First-principles data

Task: estimate the AMSET (on r²SCAN's bands) result for cubic ordered AlSb0.25As0.75 [P-43m, No. 215] (light: 638, lifetime: 1, gap: HSE06, bands: semilocal).
Answer: electron drift mobility in the PV cell 1013.9 cm²/Vs and hole drift mobility in the PV cell 217.0 cm²/Vs